Fe3C (R-3c) by r²SCAN → total magnetic moment per formula unit 6.95 μB
L10 MnGa by r²SCAN (remark: other calculations of this phase find no net moment) → net moment 2.85 μB/formula unit
WO2I2 (tungsten(VI) dioxydiiodide) (#139) by optB86b-vdW → total magnetic moment per formula unit 0.00 μB
Li2ZnSi (#194) by r²SCAN → magnetic moment 0.00 μB/formula unit